BrCl₂In (C2/m) was studied in DFT (LDA), where its unit-cell volume equals 423.5 Å³ and its number of atoms in the cell equals 16.